| formula | space group | functional | remark | result |
|---|---|---|---|---|
| Pt2SbTe3 | P-3m1, No. 164 | r²SCAN | - | conventional cell volume (Z = 2) 301.0 Å³; volume per atom 25.08 Å³ |
| Sr3PCl3 | Pm-3m | r²SCAN | - | unit cell volume 219.0 Å³; number of formula units Z 1 |
| Al4SiCN4 | R3m | r²SCAN | - | unit-cell volume (hexagonal axes) 312.3 Å³; number of atoms in the cell 30 |
| YIn3O6 | Pm, No. 6 | GGA-PBEsol | - | cell volume (Z = 2) 249.5 Å³; volume per atom 12.48 Å³ |
| CrGe3 | Pmma, No. 51 | r²SCAN | - | volume of the conventional unit cell 267.4 Å³; number of formula units Z 4 |
| Y3PtZn2 | P4/mmm | r²SCAN | - | unit cell volume 132.3 Å³; number of atoms in the cell 6 |
| Ta5N6 | P63/mcm, No. 193 | MACE-MPA-0 (machine-learned potential) | - | volume of the conventional unit cell 246.4 Å³; number of atoms in the cell 22 |
| Y3SbSe2 | P-3m1, No. 164 | r²SCAN | - | unit cell volume 155.0 Å³; number of atoms in the cell 6 |
| YCrNbO6 | Pc | r2SCAN+U | - | unit cell volume (72 atoms) 810.7 Å³ |
| C3H3ClN2O3 | P21/m, No. 11 | r2SCAN+D3(BJ) | - | unit cell volume (24 atoms) 269.5 Å³ |
| CdGeP2 | P-4m2, No. 115 | r²SCAN | - | unit cell volume 89.96 Å³; number of formula units Z 1; volume per atom 22.49 Å³ |
| Gd(CN2)F | Cmcm, No. 63 | r²SCAN | - | unit-cell volume 241.2 Å³; number of atoms in the cell 20; volume per atom 12.06 Å³ |
| Zn2HfO4 | Imma, No. 74 | PET-MAD-S 1.6 (machine-learned potential) | - | unit cell volume (Z = 4) 327.1 Å³; volume per atom 11.68 Å³ |
| TiWO5 | Amm2, No. 38 | DFT-LDA | - | unit-cell volume (14 atoms) 177.1 Å³ |
| Al4NP2Sb | P-4m2, No. 115 | r²SCAN | - | volume of the conventional unit cell 152.8 Å³; number of formula units Z 1 |
| face-centered tetragonal In | - | DFT-LDA | - | volume of the unit cell 49.76 Å³; number of atoms in the cell 2 |
| chalcopyrite Ga2AsP | I-42d, No. 122 | DFT-LDA | - | volume of the unit cell 338.5 Å³; number of formula units Z 4 |
| TiVCo2Bi2 | P-4m2 | r²SCAN | doubtful | volume of the conventional unit cell (Z = 1) 107.4 Å³ |
| PNH3Br3 | P-1, No. 2 | r2SCAN+D4 | - | cell volume V 325.4 Å³; number of atoms in the cell 16; volume per atom 20.34 Å³ |
| ZrTiN2 | P4/mmm, No. 123 | DFT-LDA | - | cell volume 42.08 Å³; number of formula units Z 1; volume per atom 10.52 Å³ |
| TaCu3 | Fm-3m, No. 225 | PBEsol+SOC | - | conventional cell volume 205.8 Å³; number of formula units Z 4; volume per atom 12.87 Å³ |
| PbZnSeTe | R3m, No. 160 | GGA-PBEsol | - | unit cell volume (hexagonal axes, 12 atoms) 304.6 Å³ |
| La2CCl2 | P-3m1, No. 164 | r2SCAN+rVV10 | - | conventional cell volume (Z = 1) 129.9 Å³ |
| Co2HfSi2 | I4/mmm | DFT-LDA | - | volume of the unit cell (Z = 2) 126.4 Å³ |